DFT results

compound; space group; functional; result
FeIn3Y8; No. 186; DFT-r2SCAN; "mean Bader basin volume (Y) 20.2 Å³; mean Bader basin volume (Fe) 37.9 Å³; mean Bader basin volume (In) 44.5 Å³"
C5H6N2O4; No. 15; r2SCAN+rVV10; "mean Bader basin volume (C) 8.9 Å³; mean Bader basin volume (H) 5.5 Å³; mean Bader basin volume (O) 15.9 Å³; mean Bader basin volume (N) 6.7 Å³"
AsLaSY; No. 160; r2SCAN+rVV10; "mean Bader basin volume (La) 22.4 Å³; mean Bader basin volume (Y) 15.7 Å³; mean Bader basin volume (As) 32.8 Å³; mean Bader basin volume (S) 28.9 Å³"
Pt3Sc7; No. 186; DFT-r2SCAN; "mean Bader basin volume (Sc) 15.0 Å³; mean Bader basin volume (Pt) 37.0 Å³"